Within r2SCAN, hexagonal CdTi4Sb in P-6m2 is found to have a formation energy of -0.24 eV per atom.

monoclinic Rb2GeCl2F4 in C2/m was studied in r2SCAN, where its field gradient Vzz (F) equals 15.1 ×10²¹ V/m² and its field gradient's asymmetry (F) equals 0.08.

Within r2SCAN, tetragonal Au2Er5Sb in I4/mcm is found to have an interband ε2 (3 eV) of 7.5 and an interband ε2 (5 eV) of 7.5.

The (1 0 0) surface plane of tetragonal lanthanum copper oxysulfide (LaCuOS) in P4/nmm (terminated by LaCuOS over LaCuOS) was studied in r2SCAN, where its empty surface states below conduction bottom equals 0.24 eV and its tensile surface stress averaged over directions equals -0.2 N/m.

Within HSE06, diffusion of the C_O-V_O complex in bixbyite indium(III) oxide (neutral charge state) (remark: r2SCAN's barrier changed by -0.36 eV from the smaller supercell to the larger, so it may not be converged in the cell's size; this method missed its lab check) is found to have a migration barrier (at least along [1 1 1]) of 1.96 eV.

Within r2SCAN with HSE06 band edges, substitutional N on the Se site (N_Se) in stannite GaZn2CuSe4 in I-42m (at the chemical potential limit most favorable to the defect) is found to have a formation energy with Fermi level in mid gap of 2.16 eV.

Au3Ag2 in C2/m (+2.4% biaxial strain in the (001) plane) was studied in r2SCAN, where its lowest optical phonon at the zone centre (negative if imaginary) equals 62.05 cm⁻¹.

Within HSE06, trigonal FeV2 in P-3m1 (at p = 2.5 GPa) is found to have a lowest optical phonon at the zone centre (negative if imaginary) of 266.5 cm⁻¹.

cubic boron arsenide was studied in r2SCAN, where its strongest Raman line equals 698 cm-1, its strongest Raman line percent of area equals 100, its strongest Raman line efficiency equals 4500 ×10⁻⁹ per cm per sr, its total Raman efficiency equals 4500 ×10⁻⁹ per cm per sr and its mean electronic permittivity equals 9.32.

LaRhO3 in Pnma (elements: metals) was studied in HSE06, where its energy of the cheapest swap of two unlike atoms equals 4.54 eV.

orthorhombic NiPt2Si in Fmmm was studied in r2SCAN, where its states at the Fermi level per eV per atom of its element (Pt 5d) equals 0.21, its states at the Fermi level per eV per atom of its element (Ni 3d) equals 0.40 and its states at the Fermi level per eV per atom of its element (Si 3p) equals 0.088.

Within r2SCAN, hexagonal Sn2Cu4Zr3 in P-62m is found to have a shear modulus of 62.7 GPa, a Young's modulus of 161 GPa, a Poisson ratio of 0.29, a density of 7.99 g/cm³, a hydrostatic bulk modulus of 126 GPa and a universal anisotropy index of 0.39.